Calculated properties

When BaRh2GaAs (I4mm) is calculated with PBEsol, the volume of the unit cell (Z = 2) is 204.3 Å³ and the volume per atom is 20.43 Å³.